{"formula": "Zn6AuNi", "sg": "#12", "xc": "DFT-r2SCAN", "absorption cross section per unit volume of a small sphere in water from 400 to 700 nm [μm²/μm³]": 12, "absorption cross section per unit volume of a small sphere in water from 700 to 1350 nm [μm²/μm³]": 3.8}